Simulation summary

Calculations on CrNi5 (P-62m) with LDA (remark: doubtful) yield a unit cell volume (6 atoms) of 60.56 Å³.